At the r2SCAN+rVV10 level, Sb2Si3S6 (I-43m) (remark: the crystal is unstable) shows a reaction energy for loss of solid sulfur of 0.94 eV per S atom.

According to r2SCAN, LiCu₂PS₄ (I4̄2m, tetragonal) has a reaction energy for loss of solid sulfur of 0.65 eV per S atom and a relative mass loss Δm/m_0 for the first S removal step of 38.3 %.